C₁₄H₁₂O₂S₂ (No. 2)
functional: HSE06
calculated minimum vertical gap between the valence and conduction bands: 4.28 eV
calculated E_g (with SOC): 4.24 eV

PbAlBrCl₄ (No. 12)
functional: r²SCAN+rVV10
calculated minimum vertical gap between the valence and conduction bands: 4.31 eV
calculated E_g (with SOC): 3.55 eV

ordered Mg₀.₅Cd₀.₅Se (No. 122)
functional: HSE06
calculated minimum vertical gap between the valence and conduction bands: 2.51 eV
mass density: 4.44 g/cm^3
ΔE vs. competing phases: 4 meV atom⁻¹

matlockite-type SrBrF
functional: r2SCAN
calculated minimum vertical gap between the valence and conduction bands: 5.85 eV

C₂₄H₄₀N₂Si₂ (No. 2)
functional: HSE06
calculated minimum vertical gap between the valence and conduction bands: 4.38 eV
calculated E_g (with SOC): 4.25 eV

KBaPuO₄ (No. 107)
functional: HSE06
calculated minimum vertical gap between the valence and conduction bands: 3.14 eV

Rb₂Sc₂US₆ (No. 12)
functional: HSE06
calculated minimum vertical gap between the valence and conduction bands: 2.65 eV

Cs₂TiO₃ (No. 63)
functional: r²SCAN+U
calculated minimum vertical gap between the valence and conduction bands: 4.08 eV

BiZnO₃ (No. 2)
functional: HSE06
calculated minimum vertical gap between the valence and conduction bands: 2.31 eV
calculated E_g (with SOC): 2.16 eV
calculated SOC-corrected minimum direct gap: 2.30 eV

tetragonal scheelite BiVO4 (I41/a)
functional: r²SCAN0
calculated minimum vertical gap between the valence and conduction bands: 4.43 eV

Ge₃P₄ (No. 215)
functional: HSE06
calculated minimum vertical gap between the valence and conduction bands: 0.82 eV
mass density: 3.99 g/cm^3
ΔE vs. competing phases: 54 meV atom⁻¹

Pb₃BiV₃O₁₂ (No. 9), with r2SCAN cell and atomic positions
functional: HSE06
calculated minimum vertical gap between the valence and conduction bands: 3.83 eV

Ba₂P₂TeO₉ (No. 2)
functional: HSE06
calculated minimum vertical gap between the valence and conduction bands: 5.18 eV
calculated E_g (with SOC): 5.12 eV

VCl₂F₂ (No. 13)
functional: r²SCAN+U+rVV10
calculated minimum vertical gap between the valence and conduction bands: 0.72 eV

AgTeS2O8 (C2/m)
functional: HSE06
calculated minimum vertical gap between the valence and conduction bands: 2.33 eV
calculated E_g (with SOC): 2.01 eV

chalcopyrite MgSiP₂
functional: B3LYP
calculated minimum vertical gap between the valence and conduction bands: 2.75 eV
experimental value: band gap = 2.03 eV (chalcopyrite, 298 K, pseudodirect, E perpendicular to c, photoconductivity)